## YMnInS₃ (Pnma)
r²SCAN+rVV10 results
number of 4d electrons per yttrium atom in filled states: 1.8
number of 3d electrons per manganese atom in filled states: 5.3
occupied Mn 3d band center relative to the valence band maximum: -3.01 eV
number of 5s electrons per indium atom in filled states: 1.8
occupied In 5s band center relative to the valence band maximum: -2.96 eV
number of 5p electrons per indium atom in filled states: 1.0

## In2ThSnTe4 (P2/m)
r²SCAN+rVV10 results
number of 5s electrons per tin atom in filled states: 1.9
occupied Sn 5s band center relative to the valence band maximum: -6.33 eV
number of 5p electrons per tin atom in filled states: 1.9
number of 5s electrons per tellurium atom in filled states: 1.7
occupied Te 5s band center relative to the valence band maximum: -11.48 eV
number of 5p electrons per tellurium atom in filled states: 4.3

## NpOSe (P4/nmm)
DFT-r2SCAN results
number of 4p electrons per selenium atom in filled states: 4.3
centroid of the occupied Se 4p PDOS (E_F = 0): -2.26 eV

## Sr₂MnPt₄Sb₃ (P4̄m2)
DFT-r2SCAN results
number of 3d electrons per manganese atom in filled states: 5.4
centroid of the occupied Mn 3d PDOS (E_F = 0): -3.52 eV
number of 5d electrons per platinum atom in filled states: 9.2
centroid of the occupied Pt 5d PDOS (E_F = 0): -3.58 eV
number of 5s electrons per antimony atom in filled states: 1.7
centroid of the occupied Sb 5s PDOS (E_F = 0): -10.25 eV

## Mg₄AgIn₃ (P4/mmm)
DFT-r2SCAN results
number of 4d electrons per silver atom in filled states: 9.9
centroid of the occupied Ag 4d PDOS (E_F = 0): -5.57 eV
number of 5s electrons per indium atom in filled states: 1.5
centroid of the occupied In 5s PDOS (E_F = 0): -5.41 eV
number of 5p electrons per indium atom in filled states: 2.8
centroid of the occupied In 5p PDOS (E_F = 0): -3.00 eV

## VRe (Pm3̄m)
DFT-r2SCAN results
number of 3d electrons per vanadium atom in filled states: 3.9
centroid of the occupied V 3d PDOS (E_F = 0): -2.60 eV
number of 5d electrons per rhenium atom in filled states: 6.0
centroid of the occupied Re 5d PDOS (E_F = 0): -3.10 eV

## PtSi₃As₂ (P1)
DFT-r2SCAN results
number of 5d electrons per platinum atom in filled states: 8.8
occupied Pt 5d band center relative to the valence band maximum: -4.41 eV
number of 3p electrons per silicon atom in filled states: 2.6
occupied Si 3p band center relative to the valence band maximum: -4.01 eV
number of 4s electrons per arsenic atom in filled states: 1.6
occupied As 4s band center relative to the valence band maximum: -11.44 eV

## RbF·2H₂O (Pmc2₁)
r²SCAN+rVV10 results
number of 4p electrons per rubidium atom in filled states: 6.0
occupied Rb 4p band center relative to the valence band maximum: -7.57 eV
number of 2p electrons per oxygen atom in filled states: 5.1
occupied O 2p band center relative to the valence band maximum: -2.37 eV
number of 1s electrons per hydrogen atom in filled states: 0.4
occupied H 1s band center relative to the valence band maximum: -5.68 eV

## Rb₂WS₄ (Pnma)
r²SCAN+rVV10 results
number of 4p electrons per rubidium atom in filled states: 6.0
occupied Rb 4p band center relative to the valence band maximum: -9.87 eV
number of 5d electrons per tungsten atom in filled states: 4.6
number of 3p electrons per sulfur atom in filled states: 4.7
occupied S 3p band center relative to the valence band maximum: -1.81 eV

## C₁₂H₁₄Br₂N₂Zn (C2/c)
r²SCAN+rVV10 results
number of 2p electrons per nitrogen atom in filled states: 4.1
occupied N 2p band center relative to the valence band maximum: -6.13 eV
number of 1s electrons per hydrogen atom in filled states: 0.6
occupied H 1s band center relative to the valence band maximum: -5.82 eV
number of 3d electrons per zinc atom in filled states: 10
occupied Zn 3d band center relative to the valence band maximum: -5.61 eV

## La₂CuNiO₆ (R3̄)
r²SCAN+U results
number of 3d electrons per nickel atom in filled states: 8.0
centroid of the occupied Ni 3d PDOS (E_F = 0): -3.45 eV
number of 2p electrons per oxygen atom in filled states: 4.9
centroid of the occupied O 2p PDOS (E_F = 0): -2.65 eV

## Mg₂AgBi (P4/mmm)
DFT-r2SCAN results
number of 4d electrons per silver atom in filled states: 9.9
centroid of the occupied Ag 4d PDOS (E_F = 0): -5.47 eV
number of 6s electrons per bismuth atom in filled states: 2.0
centroid of the occupied Bi 6s PDOS (E_F = 0): -11.24 eV
number of 6p electrons per bismuth atom in filled states: 4.0
centroid of the occupied Bi 6p PDOS (E_F = 0): -3.18 eV

## Rb₂NaAmCl₆ (C2/m)
r²SCAN+rVV10 results
number of 4p electrons per rubidium atom in filled states: 6.0
occupied Rb 4p band center relative to the valence band maximum: -9.99 eV
number of 6d electrons per americium atom in filled states: 1.9
number of 5f electrons per americium atom in filled states: 6.2
occupied Am 5f band center relative to the valence band maximum: -0.65 eV
number of 3p electrons per chlorine atom in filled states: 5.6

## Sr₈Bi₅As (I4̄)
r²SCAN+rVV10 results
number of 6s electrons per bismuth atom in filled states: 1.8
centroid of the occupied Bi 6s PDOS (E_F = 0): -9.73 eV
number of 6p electrons per bismuth atom in filled states: 4.7
centroid of the occupied Bi 6p PDOS (E_F = 0): -1.08 eV
number of 4s electrons per arsenic atom in filled states: 1.8
centroid of the occupied As 4s PDOS (E_F = 0): -9.19 eV

## Ir₂NiGe (Fmmm)
DFT-r2SCAN results
number of 4p electrons per germanium atom in filled states: 2.8
centroid of the occupied Ge 4p PDOS (E_F = 0): -5.33 eV

## Ba2RhP (Amm2)
r²SCAN+rVV10 results
number of 5p electrons per barium atom in filled states: 6.0
centroid of the occupied Ba 5p PDOS (E_F = 0): -14.08 eV
number of 4d electrons per rhodium atom in filled states: 8.8
centroid of the occupied Rh 4d PDOS (E_F = 0): -2.10 eV
number of 3p electrons per phosphorus atom in filled states: 4.5
centroid of the occupied P 3p PDOS (E_F = 0): -2.90 eV

## MnPdIrO₆ (P3̄1c)
r²SCAN+U results
number of 2p electrons per oxygen atom in filled states: 4.8
centroid of the occupied O 2p PDOS (E_F = 0): -4.02 eV

## Ni₂AsP (P2₁/c)
DFT-r2SCAN results
number of 3p electrons per phosphorus atom in filled states: 3.6
centroid of the occupied P 3p PDOS (E_F = 0): -4.78 eV

## Zr₁₂ZnAl₃ (P4/mmm)
DFT-r2SCAN results
number of 4d electrons per zirconium atom in filled states: 3.2
centroid of the occupied Zr 4d PDOS (E_F = 0): -1.47 eV
number of 3d electrons per zinc atom in filled states: 9.9
centroid of the occupied Zn 3d PDOS (E_F = 0): -6.78 eV
number of 3p electrons per aluminum atom in filled states: 2.4
centroid of the occupied Al 3p PDOS (E_F = 0): -2.23 eV

## K₃Tb₂ErS₆ (C2/m)
r²SCAN+rVV10 results
number of 3p electrons per potassium atom in filled states: 6.0
occupied K 3p band center relative to the valence band maximum: -12.74 eV
number of 5d electrons per terbium atom in filled states: 1.8
number of 5d electrons per erbium atom in filled states: 1.8
number of 3p electrons per sulfur atom in filled states: 4.9
occupied S 3p band center relative to the valence band maximum: -1.47 eV

## Ti₄Nb₂Sn₃C₃ (C2/c)
DFT-r2SCAN results
number of 3d electrons per titanium atom in filled states: 2.9
centroid of the occupied Ti 3d PDOS (E_F = 0): -2.63 eV
number of 4d electrons per niobium atom in filled states: 4.2
centroid of the occupied Nb 4d PDOS (E_F = 0): -3.25 eV
number of 5s electrons per tin atom in filled states: 1.4
centroid of the occupied Sn 5s PDOS (E_F = 0): -7.95 eV

## GaPoBr (Pnnm)
r²SCAN+rVV10 results
number of 4s electrons per gallium atom in filled states: 1.2
occupied Ga 4s band center relative to the valence band maximum: -6.28 eV
number of 4p electrons per gallium atom in filled states: 1.8
number of 6p electrons per polonium atom in filled states: 3.9
occupied Po 6p band center relative to the valence band maximum: -2.19 eV
number of 4p electrons per bromine atom in filled states: 5.4

## V₆SiSb (Pm3̄)
DFT-r2SCAN results
number of 3d electrons per vanadium atom in filled states: 4.1
centroid of the occupied V 3d PDOS (E_F = 0): -1.41 eV
number of 3p electrons per silicon atom in filled states: 3.2
centroid of the occupied Si 3p PDOS (E_F = 0): -3.33 eV
number of 5s electrons per antimony atom in filled states: 1.4
centroid of the occupied Sb 5s PDOS (E_F = 0): -10.98 eV

## C₁₂H₁₃N₇O₃ (P1̄)
r²SCAN+rVV10 results
number of 2p electrons per nitrogen atom in filled states: 3.5
occupied N 2p band center relative to the valence band maximum: -5.03 eV